AsLaOZn [R-3m, rhombohedral] was studied in r2SCAN shifted to the HSE06 gap, where its refractive index at long wavelengths equals 2.89, its electronic permittivity equals 8.34, its refractive index at 589 nm equals 3.29, its birefringence at long wavelengths equals 0.032, its birefringence at 589 nm equals 0.002 and its onset of direct absorption at 1 per μm equals 2.24 eV.
Within r2SCAN+rVV10, vacancy-ordered double perovskite I₆PdRb₂ is found to have an interband onset of 0.63 eV, a plasmonic quality −ε1/ε2 at 633 nm of 0.23, a sunlight absorbed by an opaque piece of 71 %, a daylight through a 10 nm film of 85 % and a mean interband ε2 from 800 to 2500 nm of 7.4.
SrRhGeSi2 [I4mm] was studied in PBEsol, where its resistivity times mean free path, ρλ (in the basal plane) equals 18.62 10⁻¹⁶ Ω m², its resistivity times mean free path, ρλ (along c) equals 15.25 10⁻¹⁶ Ω m², its Poisson's ratio (Hill average) equals 0.312, its longitudinal speed of sound in a polycrystal equals 5.259 km/s, its transverse speed of sound in a polycrystal equals 2.750 km/s and its elastic Debye temperature equals 347.2 K.
Within r2SCAN, Bi₂NaO₆Sb [R3, rhombohedral] is found to have a mean Bader basin volume (Na) of 7.6 Å³, a mean Bader basin volume (Bi) of 19.3 Å³, a mean Bader basin volume (Sb) of 9.3 Å³ and a mean Bader basin volume (O) of 14.5 Å³.